Simulation summary

Q: What does WC give for AgI₂In in I4/mcm, tetragonal?
A: The volume of the conventional unit cell is 500.2 Å³, the number of atoms in the cell is 16 and the volume per atom is 31.26 Å³.

Task: estimate the DFT (PBEsol) result for MgPb₃Se₅Sn in R3m, rhombohedral.
Answer: volume of the conventional unit cell (hexagonal axes) 792.3 Å³ and number of atoms in the cell 30